HSE06+D3 gives Al₂Mg₂SeTe₄ (#164) (-0.5% [11̄00] uniaxial strain) a calculated smallest direct gap of 1.738 eV, an energy relative to the unstrained cell of 0.167 meV/atom and a uniaxial stress, positive in tension of -0.326 GPa.
r2SCAN meta-GGA predicts that type-a potassium copper fluoride has an isochoric specific heat at 298 K of 0.696 J/(g K).